Ti on Pb's site in PbTiO3 (space group C2/c) was studied in r2SCAN with HSE06 band edges, where its zero phonon line (hole capture at charge +1) equals 2.99 eV, its relaxation energy (hole capture at charge +1) equals 0.93 eV, its mean phonon energy (hole capture at charge +1) equals 73 meV, its lower bound on the Huang Rhys factor (hole capture at charge +1) equals 12.7, its classical barrier to nonradiative capture (hole capture at charge +1) equals 1.14 eV and its emission peak if radiative (hole capture at charge +1) equals 2.06 eV.
Cu2GeS3 (space group Imm2, orthorhombic) was studied in r2SCAN meta-GGA, where its lowest optical phonon at the zone centre (negative if imaginary) equals 68.52 cm⁻¹, its mean lattice thermal conductivity at 300 K equals 6.596 W/(m K) and its mean lattice thermal conductivity at 300 K with a single isotope of each element equals 6.651 W/(m K). In the lab, Cu2GeS3 (high-temperature modification, F-43m) shows a thermal conductivity of 1.2 W/(m K) (sample with excess chalcogen).
Within r2SCAN meta-GGA, TlRuTeO6 (space group P312, trigonal) is found to have a sizes of spin moments (with spin-orbit coupling, Ru) of 1.49 μB.
Nd2WO6 (space group P2_12_12_1, orthorhombic) was studied in r2SCAN meta-GGA (remark: without LO-TO splitting), where its top optical phonon equals 830 cm⁻¹.
Within r2SCAN with HSE06 band edges, interstitial H in Ba2Sc2(B2O5)(BO3)2 (space group C2/c) (in the growth that favours it most) is found to have a formation energy with Fermi level in mid gap of 1.01 eV.
Sc3Ru3GaGe2 (space group P-62m, hexagonal) was studied in r2SCAN meta-GGA (remark: metallic, and in good metals electrons carry most of the heat), where its bulk over shear modulus equals 1.85, its longitudinal sound speed equals 6.03 km/s, its transverse sound speed equals 3.38 km/s, its mean sound speed equals 3.76 km/s, its Debye temperature equals 444 K and its minimum lattice thermal conductivity equals 1.1 W/(m K).
Within r2SCAN meta-GGA, Sr2CrMn2As2O2 (space group I4/mmm, tetragonal) is found to have a shear modulus of 53 GPa and a Young's modulus of 127 GPa.
PaBr4 (space group I41/amd) was studied in r2SCAN+rVV10, where its field gradient Vzz (Br) equals 12.4 ×10²¹ V/m², its field gradient's asymmetry (Br) equals 0.53, its quadrupole coupling size (Br) equals 92.3 MHz and its highest NQR line (Br) equals 48.3 MHz.
Within r2SCAN+rVV10, GeSe (space group Cmcm, orthorhombic) is found to have an electrons per atom (filled shells, Ge 4s) of 1.9, a band centre from the valence band top (filled shells, Ge 4s) of -7.18 eV, an electrons per atom (filled shells, Ge 4p) of 1.9, an electrons per atom (filled shells, Se 4p) of 4.3 and a band centre from the valence band top (filled shells, Se 4p) of -3.33 eV.
Hg2SnS2Br2 (space group P2_1/c, monoclinic) was studied in r2SCAN+rVV10, where its bulk over shear modulus equals 2.60, its longitudinal sound speed equals 2.39 km/s, its transverse sound speed equals 1.21 km/s, its mean sound speed equals 1.35 km/s, its Debye temperature equals 133 K and its minimum lattice thermal conductivity equals 0.29 W/(m K).
CaRhPtGa2 (space group P4/nmm, tetragonal) was studied in r2SCAN meta-GGA, where its electrons per atom (filled shells, Rh 4d) equals 8.5, its band centre from the Fermi level (filled shells, Rh 4d) equals -2.27 eV, its electrons per atom (filled shells, Pt 5d) equals 9.1, its band centre from the Fermi level (filled shells, Pt 5d) equals -3.67 eV, its electrons per atom (filled shells, Ga 4s) equals 1.3 and its band centre from the Fermi level (filled shells, Ga 4s) equals -6.77 eV.
Sb4S3Se2Te (space group P3m1, trigonal) (uniaxial [1-100] strain of +0.75%) was studied in GW (G0W0@HSE06), where its theoretical smallest direct gap equals 0.821 eV.